Computed values

Cs3CrO4F (space group I4/mcm), compare: mixture by LDA against the same mixture -> energy in LDA above the mixture of its competing phases -10 meV per atom
K3Au4 (space group No. 166), compare: mixture by LDA against the same mixture -> energy in LDA above the mixture of its competing phases 9 meV per atom